compound, symmetry, theory, result
CaRhAs2, No. 139, r2SCAN, ΔE_hull 70 meV atom⁻¹; cohesive energy per atom 4.18 eV per atom; density of states at the Fermi energy 0.45 per eV per atom; band-structure Sommerfeld coefficient γ_band 4.24 mJ/(mol K²); density 6.06 g/cc
Ag15In4Sn, No. 123, r2SCAN, ΔE_hull 20 meV atom⁻¹; cohesive energy per atom 2.82 eV per atom; density of states at the Fermi energy 0.27 per eV per atom; band-structure Sommerfeld coefficient γ_band 12.6 mJ/(mol K²); density 9.88 g/cc; formation enthalpy with spin-orbit coupling -0.025 eV per atom
Ce3Zn22, I41/amd, r2SCAN, ΔE_hull 0.0 meV atom⁻¹; cohesive energy per atom 2.07 eV per atom; density of states at the Fermi energy 0.38 per eV per atom; band-structure Sommerfeld coefficient γ_band 22.5 mJ/(mol K²); density 7.57 g/cc
Ti2TaZn, No. 123, r2SCAN, ΔE_hull 66 meV atom⁻¹; cohesive energy per atom 4.77 eV per atom; density of states at the Fermi energy 0.64 per eV per atom; band-structure Sommerfeld coefficient γ_band 6.00 mJ/(mol K²); density 8.75 g/cc; formation enthalpy with spin-orbit coupling -0.071 eV per atom
V3W2Cr4, P-3m1, r2SCAN, ΔE_hull 80 meV atom⁻¹; cohesive energy per atom 4.84 eV per atom; density of states at the Fermi energy 0.49 per eV per atom; band-structure Sommerfeld coefficient γ_band 10.35 mJ/(mol K²); density 10.38 g/cc; formation enthalpy with spin-orbit coupling 0.046 eV per atom
Ba3Pt2Bi7, P2/m, r2SCAN+rVV10, ΔE_hull 59 meV atom⁻¹; cohesive energy per atom 3.72 eV per atom; density of states at the Fermi energy 0.48 per eV per atom; band-structure Sommerfeld coefficient γ_band 13.6 mJ/(mol K²); density 9.83 g/cc; formation enthalpy with spin-orbit coupling -0.635 eV per atom
Hf2RuZn, No. 123, r2SCAN, ΔE_hull 34 meV atom⁻¹; cohesive energy per atom 5.64 eV per atom; density of states at the Fermi energy 0.25 per eV per atom; band-structure Sommerfeld coefficient γ_band 2.36 mJ/(mol K²); density 12.55 g/cc; formation enthalpy with spin-orbit coupling -0.526 eV per atom
GdOsRhSi2, No. 119, r2SCAN, ΔE_hull 0.0 meV atom⁻¹; cohesive energy per atom 6.37 eV per atom; density of states at the Fermi energy 0.31 per eV per atom; band-structure Sommerfeld coefficient γ_band 3.70 mJ/(mol K²); density 10.09 g/cc; formation enthalpy with spin-orbit coupling -0.981 eV per atom
Cu2Au2Sb, No. 127, r2SCAN, ΔE_hull 134 meV atom⁻¹; cohesive energy per atom 3.36 eV per atom; density of states at the Fermi energy 0.33 per eV per atom; band-structure Sommerfeld coefficient γ_band 3.85 mJ/(mol K²); density 12.73 g/cc; formation enthalpy with spin-orbit coupling 0.085 eV per atom
Sr2Au15In2, No. 166, r2SCAN, ΔE_hull 31 meV atom⁻¹; cohesive energy per atom 3.48 eV per atom; density of states at the Fermi energy 0.38 per eV per atom; band-structure Sommerfeld coefficient γ_band 16.9 mJ/(mol K²); density 14.38 g/cc; formation enthalpy with spin-orbit coupling -0.334 eV per atom
Sc2HfTi3N6, No. 12, r2SCAN, ΔE_hull 30 meV atom⁻¹; cohesive energy per atom 6.79 eV per atom; density of states at the Fermi energy 0.35 per eV per atom; band-structure Sommerfeld coefficient γ_band 9.7 mJ/(mol K²); density 6.60 g/cc; formation enthalpy with spin-orbit coupling -2.023 eV per atom
Zr2TaFe5B2, No. 127, r2SCAN, ΔE_hull 191 meV atom⁻¹; cohesive energy per atom 5.75 eV per atom; density of states at the Fermi energy 0.37 per eV per atom; band-structure Sommerfeld coefficient γ_band 8.8 mJ/(mol K²); density 9.32 g/cc; formation enthalpy with spin-orbit coupling -0.246 eV per atom
Hf4ZnC2N, R-3m, r2SCAN, ΔE_hull 31 meV atom⁻¹; cohesive energy per atom 6.98 eV per atom; density of states at the Fermi energy 0.23 per eV per atom; band-structure Sommerfeld coefficient γ_band 4.24 mJ/(mol K²); density 12.18 g/cc; formation enthalpy with spin-orbit coupling -1.113 eV per atom
AgIn3, Pm-3m, r2SCAN, ΔE_hull 7 meV atom⁻¹; cohesive energy per atom 2.56 eV per atom; density of states at the Fermi energy 0.35 per eV per atom; band-structure Sommerfeld coefficient γ_band 3.24 mJ/(mol K²); density 7.43 g/cc
HfPd2Zn2, No. 15, r2SCAN, ΔE_hull 63 meV atom⁻¹; cohesive energy per atom 4.03 eV per atom; density of states at the Fermi energy 0.35 per eV per atom; band-structure Sommerfeld coefficient γ_band 4.10 mJ/(mol K²); density 11.17 g/cc; formation enthalpy with spin-orbit coupling -0.527 eV per atom
LaPd8Au4, I4/mmm, r2SCAN, ΔE_hull 55 meV atom⁻¹; cohesive energy per atom 4.17 eV per atom; density of states at the Fermi energy 0.54 per eV per atom; band-structure Sommerfeld coefficient γ_band 16.4 mJ/(mol K²); density 12.93 g/cc; formation enthalpy with spin-orbit coupling -0.303 eV per atom